Calculated properties

[PBE] wurtzite GaSb (P6_3mc, #186): unit cell volume = 120.0 Å³, number of atoms in the cell = 4